Computed values

HSE06 gives Cd3Te2Se (space group Cc) a magnetic moment per formula unit of 0.00 μB.

LDA predicts that Mn₆ZnGaN₂ (space group Fm3̄m) (remark: doubtful; other calculations of this phase find no net moment) has a magnetic moment per formula unit of 5.62 μB.

r²SCAN gives Nb₄C₃O₂ (space group C2/m) a magnetic moment of 0.00 μB per formula unit.

r²SCAN gives V₂SiC (space group P6₃/mmc) a total magnetic moment of 0.00 μB/formula unit.

r²SCAN gives Ho6MgFeNi8Sb8 (space group F-43m) (remark: 4f moments left out; the magnetic order is undecided) a M_tot of 0.00 μB per formula unit.

r²SCAN predicts that CsCeSiSe₄ (space group P2₁2₁2₁) (remark: the magnetic order is undecided) has a magnetic moment per formula unit of 1.00 μB.

r²SCAN gives Zr₂Au (space group I4/mmm) a total spin moment of 0.00 μB/formula unit.

r2SCANh gives BiCu₂₃GaAs₆PS₃₂ (space group Cm) a total magnetic moment of 0.00 μB/formula unit.